First-principles data

We ran GFN1-xTB (tight binding) on hexagonal-diamond Ge [P6$_3$/mmc] and found that its volume of the conventional unit cell is 97.36 Å³ and its number of atoms in the cell is 4.

We ran r2SCAN+D4 on orthorhombic HgBa$_2$S$_5$ [Pnma] and found that its volume of the conventional unit cell (32 atoms) is 884.5 Å³.